## HfNiCu4 (space group F-43m)
r2SCAN results
wavelength of the dip in reflectivity: 460 nm
reflectance at the dip: 37 %

## Sc₃NbRu₄ (space group I4/mmm)
r2SCAN results
wavelength of the dip in reflectivity: 430 nm
reflectance at the dip: 49 %

## RuIrP (space group F4̄3m)
r2SCAN results
wavelength of the dip in reflectivity: 490 nm
reflectance at the dip: 37 %

## Pd₂ZnIn (space group Fm3̄m)
r2SCAN results
wavelength of the dip in reflectivity: 410 nm
reflectance at the dip: 30 %

## Mg₂RuIn (space group Imm2)
r2SCAN results
wavelength of the dip in reflectivity: 610 nm
reflectance at the dip: 46 %

## Sr₂Nb₂O₅N (space group P4/mmm)
r2SCAN results
wavelength of the dip in reflectivity: 660 nm
reflectance at the dip: 4 %

## ScB₄ (space group P4/mbm)
r2SCAN results
wavelength of the dip in reflectivity: 400 nm
reflectance at the dip: 31 %

## Co₅Ni₃ (space group I4̄m2)
r2SCAN results
wavelength of the dip in reflectivity: 520 nm
reflectance at the dip: 59 %

## MgRh₃Zn₂ (space group P4/mmm)
r2SCAN results
wavelength of the dip in reflectivity: 580 nm
reflectance at the dip: 46 %

## TiCuSn (space group P6₃/mmc)
r2SCAN results
wavelength of the dip in reflectivity: 530 nm
reflectance at the dip: 41 %

## YScCuAg (space group P4mm)
r2SCAN results
wavelength of the dip in reflectivity: 390 nm
reflectance at the dip: 31 %

## Mg3Co2P2 (space group Cmcm)
r2SCAN results
wavelength of the dip in reflectivity: 410 nm
reflectance at the dip: 36 %

## MgZrNiCu (space group F4̄3m)
r2SCAN results
wavelength of the dip in reflectivity: 720 nm
reflectance at the dip: 42 %

## Y₄Rh₃Ir (space group P4/mmm)
r2SCAN results
wavelength of the dip in reflectivity: 480 nm
reflectance at the dip: 32 %

## LaPtCu (space group P63/mmc)
r2SCAN results
wavelength of the dip in reflectivity: 710 nm
reflectance at the dip: 43 %

## C14 SrMg₂ (space group P6₃/mmc)
r2SCAN results
wavelength of the dip in reflectivity: 520 nm
reflectance at the dip: 62 %

## SrNi₂Ge₂ (space group I4/mmm)
r2SCAN results
wavelength of the dip in reflectivity: 650 nm
reflectance at the dip: 37 %

## CaAuInGa (space group Cmc2₁)
r2SCAN results
wavelength of the dip in reflectivity: 740 nm
reflectance at the dip: 55 %

## Ca₃GaSi₃ (space group Imm2)
r2SCAN results
wavelength of the dip in reflectivity: 670 nm
reflectance at the dip: 29 %

## ZrPt₆Ga (space group P4/mmm)
r2SCAN results
wavelength of the dip in reflectivity: 490 nm
reflectance at the dip: 55 %

## La2Si2I (space group Imma)
r²SCAN+rVV10 results
wavelength of the dip in reflectivity: 410 nm
reflectance at the dip: 30 %

## UBi (space group R-3m)
r²SCAN+rVV10 results
wavelength of the dip in reflectivity: 620 nm
reflectance at the dip: 37 %

## VFe₂Co (space group F4̄3m)
r2SCAN results
wavelength of the dip in reflectivity: 440 nm
reflectance at the dip: 55 %

## Sc4NiRu2Sn (space group R-3m)
r2SCAN results
wavelength of the dip in reflectivity: 560 nm
reflectance at the dip: 37 %